## Pm-3m CuAu3(100) on P4mm BaTiO3(100), fit 3
r2SCAN+rVV10 results
remark: this method failed a lab check: work of separation
work of separation: 1.03 J/m²

## Si(110) deposited on Sr2Ta2O7(010), lattice match 2
r2SCAN+rVV10 results
work of separation: 1.01 J/m²
shortest distance across: 1.78 Å
interface dipole: 1.76 eV

## TmIn3(100) deposited on CaO(100)
r2SCAN+rVV10 results
remark: this method failed a lab check: work of separation
work of separation: 0.761 J/m²

## Cmcm CaAg(010) on Fm-3m Ca(111)
r2SCAN+rVV10 results
work of separation: 0.933 J/m²
shortest distance across: 3.40 Å
contact potential: -0.265 eV

## Bi(0001) deposited on Bi2Te2Se(0001)
r2SCAN+rVV10 results
remark: this method failed a lab check: work of separation
work of separation: 0.402 J/m²

## RuO2(110) deposited on Hf(10-10)
r2SCAN+rVV10 results
work of separation: 7.20 J/m²
shortest distance across: 1.97 Å
contact potential: 1.62 eV

## Au(100) deposited on BaCeO3(010)
r2SCAN+rVV10 results
remark: this method failed a lab check: work of separation
work of separation: 0.878 J/m²

## Pm-3m ThTe(110) on Pm-3m HoRh(110)
r2SCAN+rVV10 results
work of separation: 2.16 J/m²
shortest distance across: 2.67 Å
contact potential: -1.15 eV

## V3Sn(110) deposited on cubic CdS(110)
r2SCAN+rVV10 results
remark: this method failed a lab check: work of separation
work of separation: 2.92 J/m²

## PtSe2(0001) deposited on Hf5Ge3(10-10)
r2SCAN+rVV10 results
work of separation: 2.27 J/m²
shortest distance across: 2.56 Å
contact potential: 1.12 eV

## K2O(111) deposited on MgSe(100)
r2SCAN+rVV10 results
work of separation: 0.270 J/m²
shortest distance across: 3.31 Å
interface dipole: -0.917 eV

## Nb2O5(110)/Au(111) interface
r2SCAN+rVV10 results
remark: this method failed a lab check: a work of adhesion's change between two substrates
work of separation: 0.68 J/m²
work of adhesion (at most twice the metal's surface energy): 0.68 J/m²
contact angle: 116 degrees

## Al(111) deposited on ZrNi3(10-11)
r2SCAN+rVV10 results
work of separation: 4.65 J/m²
shortest distance across: 2.32 Å
contact potential: -0.52 eV

## Fm-3m BaO(100) on R-3m NaErS2(10-14)
r2SCAN+rVV10 results
work of separation: 1.17 J/m²
shortest distance across: 2.19 Å
interface dipole: -3.11 eV

## trigonal La2O3(0001) deposited on ZnO(0001)A
r2SCAN+rVV10 results
work of separation: 2.14 J/m²
shortest distance across: 2.00 Å
interface dipole: 0.689 eV

## WSe2(0001) deposited on CsF(100)
r2SCAN+rVV10 results
work of separation: 0.241 J/m²
shortest distance across: 3.78 Å
interface dipole: 0.222 eV

## LiTl(110) deposited on CuInTe2(110)
r2SCAN+rVV10 results
remark: this method failed a lab check: work of separation
work of separation: 0.88 J/m²

## W5Si3(101) deposited on CuBS2(101)
r2SCAN+rVV10 results
remark: this method failed a lab check: work of separation
work of separation: 2.26 J/m²

## HoMg(110) deposited on RuAs2(010)
r2SCAN+rVV10 results
remark: this method failed a lab check: work of separation
work of separation: 2.66 J/m²

## GeAsSe(001) deposited on Ca2Ta2O7(100)
r2SCAN+rVV10 results
work of separation: 0.312 J/m²
shortest distance across: 2.55 Å

## NbAu2(10-10) deposited on AlGaN2(010) [wurtzite (10-10)], lattice match 2
r2SCAN+rVV10 results
remark: this method failed a lab check: work of separation
work of separation: 3.04 J/m²

## TaS3(10-1) deposited on Hf(10-10)
r2SCAN+rVV10 results
work of separation: 3.64 J/m²
shortest distance across: 2.44 Å
contact potential: 0.967 eV

## MgSe(100) deposited on AlNbO4(001)
r2SCAN+rVV10 results
work of separation: 0.381 J/m²
shortest distance across: 2.33 Å
interface dipole: 0.864 eV

## BaCeO3(010) deposited on ZnAl2Te4(100)
r2SCAN+rVV10 results
work of separation: 0.25 J/m²
shortest distance across: 3.03 Å
interface dipole: -0.31 eV